Calculated properties

- YCuZn2 (Cmcm): r2SCAN meta-GGA volume-normalised absorption cross-section of a small spherical particle in water over 400–700 nm 15 μm²/μm³, volume-normalised absorption cross-section of a small spherical particle in water over 700–1350 nm 6.2 μm²/μm³
- W3Cr2 (P4/mmm): r2SCAN meta-GGA elastic modulus c11 523 GPa, elastic modulus c12 167 GPa, elastic modulus c13 186 GPa, elastic modulus c33 530 GPa, elastic modulus c44 119 GPa, elastic modulus c66 125 GPa
- Ca3BN3 (P4/mmm): AFQMC cohesive energy 4.898 eV per atom
- Pm-3m BaSnO3(110) on C2 BaTi2O5(10-1): r2SCAN+rVV10 with HSE06 band edges valence band discontinuity ΔE_v (positive if higher in BaSnO3) -0.556 eV, conduction band discontinuity ΔE_c (positive if higher in BaSnO3) -1.54 eV
- CaMg11Al (C2/m): r2SCAN meta-GGA CIE L* 93, a* 0.00, CIE 1976 b* coordinate 0.00, CIE 1976 a,b chroma 0.00
- Ti5Sb3S (P63/mcm): r2SCAN meta-GGA unscreened free-carrier plasma energy ħω_p 2.49 eV, minimum unscreened plasma energy over polarizations 2.11 eV, lowest plasmon energy ħω_pl 18.52 eV, solar absorptance α_s (opaque) 45 %, T_vis of a 10 nm film 29 %, hyperbolic spectral bandwidth Δ(ħω) 0.00 eV
- ZrRhPtAu (Pmmm): DFT-LDA N(E) within ~0.2 eV of E_F 0.123 states/eV per atom
- LiBaPO4 (P63): r2SCAN meta-GGA energy above hull (E_hull) 8 meV atom⁻¹, cohesive energy 5.55 eV per atom, D_calc 4.03 g/cc